Crystal  Space group  Case  Method  Eu isomer shift δ (vs. EuF3) [mm/s]  Mössbauer quadrupole coupling of europium [mm/s]  zz component of the Eu electric-field-gradient tensor in its principal axis system [×10²¹ V/m²]  EFG asymmetry (Eu)
EuCdSn  P63mc  151Eu Mössbauer parameters  DFT (r2SCAN)  -10.6  0.02  0.013  0.00
EuCuSF  P4/nmm  151Eu Mössbauer spectrum  DFT (r2SCAN)  -13.3  -0.20  -0.161  0.00
EuLu2Se4  Pnma  151Eu Mössbauer parameters  r²SCAN+rVV10  -12.8  1.83  1.46  0.75
EuB8O11(OH)4  P21  151Eu Mössbauer spectrum  DFT (r2SCAN)  -15.5  16.26  12.9  0.85